{"compound": "TaNbN", "space_group": "No. 129", "method": "r2SCAN", "unit-cell volume [Å³]": 78.54, "number of formula units Z": 2}
{"compound": "CoC4H2O4·3H2O", "space_group": "No. 2", "method": "r2SCAN+U+rVV10", "unit-cell volume (Z = 2) [Å³]": 364.4}
{"compound": "MoGa4", "space_group": "No. 71", "method": "PET-OMat-S (machine-learned potential)", "unit-cell volume (Z = 2) [Å³]": 176.0, "volume per atom [Å³]": 17.60}
{"compound": "La3CuGeS7", "space_group": "No. 173", "method": "HSE06", "unit-cell volume (Z = 2) [Å³]": 546.7}
{"compound": "CsRuO3", "space_group": "P63/mmc", "method": "r2SCAN+rVV10", "unit-cell volume (Z = 2) [Å³]": 174.2}
{"compound": "TiPd2Cd", "space_group": "No. 123", "method": "optB86b-vdW", "unit-cell volume [Å³]": 65.87, "number of atoms in the cell": 4}
{"compound": "Sc3RhSi3", "space_group": "No. 62", "method": "r2SCAN", "unit-cell volume [Å³]": 478.2, "number of formula units Z": 4}
{"compound": "Mg2Ti4CN", "space_group": "No. 164", "method": "HSE06", "unit-cell volume (Z = 1) [Å³]": 118.6}